DFT results

At the PBEsol level, La2PdCuGe2 [P-6m2] shows a density of states within about 0.4 eV of the Fermi energy of 0.693 states/eV per atom.